Computed values

crystal, space group, case, functional, V/N [Å^3/atom]
HfV2C2, R-3m, uniaxial [11-20] strain of -3%, GGA-PBEsol, 11